Task: estimate the r²SCAN+rVV10 result for the YOCl homobilayer.
Answer: work of separation 0.205 J/m², shear stiffness 10.1 GPa/nm and gap between the layers' outermost nuclei 3.00 Å

Q: What does r²SCAN+rVV10 give for Cr(110) on YAlO3(001) (orthorhombic perovskite structure) (remark: this method failed a lab check: a work of adhesion's change between two substrates)?
A: The work of separation is 2.15 J/m², the work of adhesion (at most twice the metal's surface energy) is 2.15 J/m² and the contact angle is 108 degrees.

Task: estimate the r²SCAN+rVV10 result for P63/mmc Ti2AlN (0001) with an I41/amd Sn (100) overlayer, lattice match 3.
Answer: work of separation 3.38 J/m², shortest distance across 2.77 Å and contact potential -0.803 eV

Q: What does r²SCAN+rVV10 give for I4/mmm Ba2SnO4 (001) with a P4/mmm NbIr (100) overlayer (remark: this method failed a lab check: work of separation)?
A: The work of separation is 1.31 J/m².

Task: estimate the r²SCAN+rVV10 result for AgMg (110) on top of CrB-type NbB (010).
Answer: work of separation 2.57 J/m², work of adhesion (at most twice the metal's surface energy) 2.18 J/m², contact angle 0 degrees and spacing 2.32 Å

Q: What does r²SCAN+rVV10 give for P41212 Ti5Si4 (001) with a Fm-3m Au (100) overlayer?
A: The work of separation is 3.53 J/m², the shortest distance across is 2.44 Å and the contact potential is 1.54 eV.

Q: What does r²SCAN+rVV10 give for P63mc MoN (10-10) with a Pm-3m TmMg (100) overlayer?
A: The work of separation is 3.73 J/m², the shortest distance across is 2.21 Å and the contact potential is -1.31 eV.

Q: What does r²SCAN+rVV10 give for Fm-3m Li2Se(110) on Pm-3m SrMnO3(110)?
A: The work of separation is 0.85 J/m², the shortest distance across is 1.79 Å and the interface dipole is -0.48 eV.